Formula & Space group & Method & Remark & Net magnetic moment [μB/formula unit] \\
\hline
LiMgI3 & R3 & r²SCAN+rVV10 & - & 0.00 \\
Ca6ThO8 & Fm-3m & HSE06 & - & 0.00 \\
Pd5PtCu2 & P4/nmm & r2SCAN & the magnetic order is undecided & 0.00 \\
LiSrAl4O6N & P31c & r2SCAN & - & 0.00 \\
FeCo3O8 & R-3 & PBE & another spin order may be lower & 2.53 \\
V3Nb3Ge2Si & P-62m & PBEsol & another spin order may be lower & 2.67 \\
NiPd & R-3m & LAK & - & 1.11 \\
Cs4Mn3Cl10 & I4/mmm & r²SCAN+U+rVV10 & - & 0.00 \\
Al6B19O30N5 & Cm & r2SCAN & - & 0.00 \\
KLaO2 & R-3m & r2SCAN & - & 0.00 \\
rock-salt rubidium iodide & - & r²SCAN+rVV10 & - & 0.00 \\
MnCoCuGe2 & P3m1 & r2SCAN & - & 0.00 \\
NbMnSi & P-62m & r2SCAN & - & 0.00 \\
CrNb4V2SiO20 & Pm & r²SCAN+rVV10 & - & 0.00 \\
TaZn2 Laves phase & - & r2SCAN & - & 0.00 \\
TlVOF3 & P21 & PBE+U & another spin order may be lower & 1.00 \\